Sc5Ga5Al2 intermetallic (space group C2/m) | r²SCAN | elastic constant (C46) -7.1 GPa
GaTiF6 (gallium titanium fluoride) (space group P-1) | r2SCAN+U | elastic constant (C24) 26.3 GPa | elastic constant (C25) -6.4 GPa | elastic constant (C26) -6.3 GPa | elastic constant (C34) -0.4 GPa | elastic constant (C35) 1.7 GPa | elastic constant (C36) 0.1 GPa